In(NO2)3 [R-3] was studied in r2SCAN, where its magnetic moment per formula unit equals 0.00 μB.
Within r2SCAN, TaOs3C [Pm-3m] is found to have a net moment per formula unit of 0.00 μB.
TiNb3O6 [#148] was studied in r²SCAN+U+rVV10, where its total magnetic moment equals 0.00 μB per formula unit.
Within r2SCAN, NdRu2B2 [#70] (remark: 4f moments left out) is found to have a magnetic moment of 0.00 μB per formula unit.